First-principles data

We ran r2SCAN with spin–orbit coupling on electrons in the conduction band of Mg2Al2Se5 (P-3m1) and found that its maximum power factor divided by relaxation time at 300 K is 20 ×10¹⁰ W/(m K² s), its maximum power factor divided by relaxation time at 600 K is 56 ×10¹⁰ W/(m K² s) and its maximum power factor divided by relaxation time at 900 K is 94 ×10¹⁰ W/(m K² s).
We ran r2SCAN with HSE06 band edges on the titanium vacancy in Sr2TiO3F2 (P4/nmm) (at the defect's most favorable μ limit) and found that its formation energy with the Fermi level at midgap is 3.68 eV.
When CaIn3Zn (I4mm) is calculated with AM05, the average volume per atom is 24.3 Å³/atom.
When a hexagonal Sr(0001) contact to β-PbF2(111) is calculated with r2SCAN+rVV10 with HSE06 band edges (remark: this method failed a lab check: a barrier's change between two metals on one substrate), the Φ_Bn is 0.876 eV and the Φ_Bp is 4.55 eV.
We ran HSE06 with r2SCAN's spin-orbit shift on a bilayer with InOCl on top of GeS and found that its theoretical band gap E_g of GeS is 2.38 eV and its theoretical band gap E_g of InOCl is 4.25 eV.
We ran r2SCAN+rVV10 on VMo2Te6 (C2/m) and found that its V-3d N(E_F) per eV per V atom is 0.99, its Mo-4d N(E_F) per eV per Mo atom is 0.32, its Te-5s N(E_F) per eV per Te atom is 0.007 and its Te-5p N(E_F) per eV per Te atom is 0.26.
We ran HSE06 on a pair made of lanthanum on the hafnium site and aluminum on the hafnium site in monoclinic hafnium dioxide (P2_1/c) (remark: the host may rearrange around Al_Hf–La_Hf(+1); a lower state of Al_Hf–La_Hf(+1) may be missing) and found that its total spin moment for q = +1 is 1 μ_B.
When SrY3Si8CN13 (P3) is calculated with r2SCAN0, the ΔH_f is -1.47 eV atom⁻¹.